compound; space group; method; result
Pt3NiLa3; #44; DFT-r2SCAN; ρλ along the worst axis 33.8 ×10⁻¹⁶ Ω m²
Ga6Cu4Ca; #187; DFT-r2SCAN; ρλ along the worst axis 16.2 ×10⁻¹⁶ Ω m²
In4Au3Ca2Si2; #65; DFT-r2SCAN; ρλ along the worst axis 24.0 ×10⁻¹⁶ Ω m²
Ga4Au2Sc3; #12; DFT-r2SCAN; ρλ along the worst axis 32.1 ×10⁻¹⁶ Ω m²
Zn6ZrMg2; #191; DFT-r2SCAN; ρλ along the worst axis 13.9 ×10⁻¹⁶ Ω m²
Co5Rh; Cmmm; DFT-r2SCAN; "ρλ along the worst axis 7.05 ×10⁻¹⁶ Ω m²; transport spin polarization Pt 29 %"
PdRh5; #65; DFT-r2SCAN; ρλ along the worst axis 5.13 ×10⁻¹⁶ Ω m²
Mg3Au2Bi; P4/mmm; DFT-r2SCAN; ρλ along the worst axis 14.6 ×10⁻¹⁶ Ω m²
BaCu2P4; Fddd; DFT-r2SCAN; ρλ along the worst axis 104 ×10⁻¹⁶ Ω m²
AgIr4La8; #12; DFT-r2SCAN; ρλ along the worst axis 37.5 ×10⁻¹⁶ Ω m²
PtPdHf2; #31; DFT-r2SCAN; ρλ along the worst axis 19.8 ×10⁻¹⁶ Ω m²
CuNi5; #38; DFT-r2SCAN; "ρλ along the worst axis 8.73 ×10⁻¹⁶ Ω m²; transport spin polarization Pt 56 %"
AcAg4Cd2; I4/mmm; DFT-r2SCAN; ρλ along the worst axis 15.4 ×10⁻¹⁶ Ω m²
SrPd5Sb3; Cmcm; DFT-r2SCAN; ρλ along the worst axis 35.9 ×10⁻¹⁶ Ω m²
In4K; #139; DFT-r2SCAN; ρλ along the worst axis 60.1 ×10⁻¹⁶ Ω m²
CoFe5Zr6; #71; DFT-r2SCAN; ρλ along the worst axis 19.1 ×10⁻¹⁶ Ω m²